r²SCAN gives CaIrH3 (Pm-3m) a total magnetic moment of 0.00 μB per formula unit.

rVV10 predicts that C15 Laves phase CeIr2 has a total spin moment of 0.00 μB/formula unit.